1T-Se2Sn in #164 by PBEsol, with HSE06's band energies → weighted electron mobility, the mobility times the density-of-states mass to the power 3/2 130 cm²/(V s), electron mobility along c, where the crystal is tetragonal, trigonal or hexagonal 72 cm²/(V s)